First-principles data

Formula  Symmetry  System  Theory  Remark  Result
C7H9N  Fdd2  at 0.5 GPa  HSE06+D3  -  distance from hydrogen to the furthest atom in its first coordination sphere 1.093 Å; volume strain εV -4.467 %
VOF  Pmn21  -  r²SCAN+U  -  distance between the nearest vanadium and oxygen atoms 1.87 Å; distance between the nearest vanadium and fluorine atoms 2.07 Å
Mn5Si3-type Zr5Si3  -  inner-shell 3d5/2 electrons of Zr atoms  DFT-HSE06  -  core-level binding energy referenced to the Fermi level 177.88 eV
SrLaMgTaO6  Pc, no. 7  hole trapped by its own lattice distortion  DFT-r2SCAN  -  self-trapping energy 0.72 eV; level energy relative to the VBM (E − E_VBM) 1.86 eV; lattice distortion energy 1.14 eV
W2AlB2  P4/mbm  (310) surface  DFT-r2SCAN  -  WF 4.5 eV
CaCr2O7  P21  -  DFT-r2SCAN  -  effective hole mass along a direction 2° from the a axis 13 m₀; hole effective mass along b 16 m₀
Nb5Mo3  P4/mmm  at 4.5 GPa  WC  -  calculated bandgap energy 0.0 eV
(110) Ti4WCo3 surface  P4/mmm, no. 123  10.7 Å thick film  EAM (force field)  -  E_surf 1.8 J m-2
Ni5Pt6  P1, no. 1  -  DFT-r2SCAN  -  density of electronic states at εF 0.79 per eV per atom
BaGeOF4  Pbcm  N on O's site  r²SCAN with HSE06 band edges  -  no. of unpaired electrons for defect charge +1 0.00; no. of unpaired electrons for defect charge 0 1; no. of unpaired electrons for defect charge -1 0.00
Ca3Au4Ge4  Immm, no. 71  -  DFT-r2SCAN  -  density of states at the Fermi energy including spin-orbit interaction 0.41 per eV per atom
LaYRh2B2N2  P4mm, no. 99  -  DFT-r2SCAN  -  average Bader charge of La 1.77 e; average Bader charge of Y 1.94 e; average Bader charge of Rh -0.56 e; average Bader charge of B 0.76 e; average Bader charge of N -2.05 e
KAuSe  Cmcm, no. 63  -  r²SCAN+rVV10 shifted to the HSE06 gap  -  RI at 589 nm (along a) 2.13; index of refraction for b-polarized light (589 nm) 2.51; index of refraction along c at a wavelength of 589 nm 2.61
nitinol austenite  -  -  DFT-r2SCAN  -  reflectance trough wavelength 650 nm; reflectivity at the dip 24 %
(101) TaRu3Ge2 surface  P4/mmm, no. 123  11.4 Å thick film  PET-OMAD-S (machine-learned potential)  -  E_surf 2.1 J m-2
Ru4CuAl3  R-3m, no. 166  -  SevenNet-l3i5 (machine-learned potential)  -  bulk elastic modulus 210 GPa
La3AuGe  P-1, no. 2  -  DFT-r2SCAN  -  net spin moment 0.0 Bohr magnetons per atom
CsBiCuF6  P1, no. 1  -  r²SCAN+U  -  per-atom electron population of the occupied Cu(3d) states 9.1; copper 3d band centre (filled states only, valence band top at zero) -2.56 eV; per-atom electron population of the occupied F(2p) states 5.7; fluorine 2p band centre (filled states only, valence band top at zero) -2.47 eV
rhombohedral CaCN2(11-20)/wurtz-stannite Cu2CdSiS4(010) heterojunction  -  -  r²SCAN+rVV10 with HSE06 band edges  -  ΔEv (CaCN2 relative to Cu2CdSiS4) -0.450 eV; ΔEc (CaCN2 relative to Cu2CdSiS4) 2.05 eV
La6SnSb5  C2/m, no. 12  -  r²SCAN+rVV10  -  per-atom electron population of the occupied La(5d) states 2.0; per-atom electron population of the occupied La(4f) states 0.1; centre of gravity of the occupied La 4f states with respect to the Fermi energy -0.94 eV; per-atom electron population of the occupied Sn(5s) states 1.4; centre of gravity of the occupied Sn 5s states with respect to the Fermi energy -6.22 eV; per-atom electron population of the occupied Sn(5p) states 3.0
Ti5Pd4In  Pmmm, no. 47  -  DFT-r2SCAN  metallic, and in good metals electrons carry most of the heat  B/G 2.65; longitudinal sound velocity 5.23 km/s; transverse sound velocity 2.62 km/s; mean acoustic wave velocity 2.94 km/s; Debye temperature θD 346 K; κph,min 0.91 W/(m K)
beryllium diphosphide  I4_1/a, no. 88  -  DFT-r2SCAN  -  net spin moment 0.0 Bohr magnetons per atom
ordered Hf0.5Ti0.5Mn2  F-43m, no. 216  NSP calculation  DFT-r2SCAN  -  ρ_calc 9.45 g/cm3; cohesive energy 3.93 eV/atom; DOS(EF) 1.716 per eV per atom
Ti3Si  I4/mmm, no. 139  -  DFT-r2SCAN  -  product of resistivity and electron mean free path along the least favourable axis 15.3 ×10⁻¹⁶ Ω m²